First-principles data

formula & symmetry & case & method & cubic-to-harmonic force ratio in percent at classical thermal displacements & four-phonon percentage of the total scattering rate of heat-carrying phonons & Wigner coherence term as a percentage of total κ$_{L}$ \\
\hline
InCrSe$_{3}$ & Pnma & at 600 K & r²SCAN+rVV10 & 25 & 15 & 5 \\
Rb$_{2}$Te$_{5}$ & C2/m & at 300 K & r²SCAN+rVV10 & 27 & 13 & 13 \\